Formula, Space group, Case, Method, Remark, Result
Ba2 Mg1 P2, #36, -, r²SCAN+rVV10, -, energy above hull (E_hull) 0.0 meV atom⁻¹; cohesive energy 3.88 eV per atom; theoretical density 3.97 g cm⁻³
K2 Na1 Sb1 Se4, #121, -, r²SCAN+rVV10, -, magnitude of the Na quadrupole coupling constant 1.86 MHz; highest NQR transition frequency for Na 0.931 MHz; Vzz at the Sb nucleus -0.58 ×10²¹ V/m²; EFG asymmetry (Sb) 0.00; magnitude of the Sb quadrupole coupling constant 7.62 MHz; highest NQR transition frequency for Sb 2.29 MHz
YPu4O10, I4/m, -, r²SCAN+U, -, magnetization M 1.00 μB/atom
Mo1 V1 W1, #8, -, r2SCAN, -, ε2^inter(0.5 eV) 59; ε2^inter(0.75 eV) 48; ε2^inter(1 eV) 40; ε2^inter(1.25 eV) 38; ε2^inter(1.5 eV) 31; ε2^inter(2 eV) 25
S2 Sn1 Ta1, #194, "neutral missing Sn atom, Sn-rich", r2SCAN, -, defect formation enthalpy ΔHf 0.38 eV
La1 Sb3 V1, #57, -, r²SCAN+rVV10, -, occupation n_5d per La atom 2.2; centre of gravity of the occupied La 5d states with respect to the Fermi energy -2.73 eV; occupation n_4f per La atom 0.2; centre of gravity of the occupied La 4f states with respect to the Fermi energy -1.61 eV; occupation n_3d per V atom 4.0; centre of gravity of the occupied V 3d states with respect to the Fermi energy -1.42 eV
wurtzite MgSe, P63mc, As on Se's site, HSE06, further charges may be stable, (1+/3+) thermodynamic transition level above the valence band edge 0.51 eV; (1+/3+) thermodynamic transition level below the conduction band edge 3.18 eV; (0/1+) thermodynamic transition level above the valence band edge 0.94 eV; (0/1+) thermodynamic transition level below the conduction band edge 2.75 eV; (1-/0) thermodynamic transition level above the valence band edge 1.56 eV; (1-/0) thermodynamic transition level below the conduction band edge 2.13 eV
Bi2 Sn1 Sr1, #123, -, r²SCAN+rVV10, -, width of the energy range where the principal components of Re ε differ in sign 0.00 eV; average interband ε₂ between 800 and 2500 nm 46